First-principles data

| Formula | Space group | Theory | Remark | Formation enthalpy [eV per atom] |
|---|---|---|---|---|
| Fe3IrSi4 | R3 | DFT-LDA | doubtful: it includes the strain energy of another functional's geometry | -0.66 |